First-principles data

Task: estimate the DFT-PBE result for Be2NBr (space group Pna21).
Answer: enthalpy of formation -0.81 eV atom⁻¹

Task: estimate the DFT (r2SCAN) result for Ti4CrBeTe2 (space group I4/mcm).
Answer: enthalpy of formation -0.35 eV atom⁻¹

Task: estimate the DFT (r2SCAN) result for Sr2Cu2MnO2Se2 (space group I4/mmm).
Answer: enthalpy of formation -1.68 eV atom⁻¹

Q: What does DFT-PBEsol give for Zr3MoSb2 (space group P-4m2)?
A: The enthalpy of formation is -0.57 eV atom⁻¹.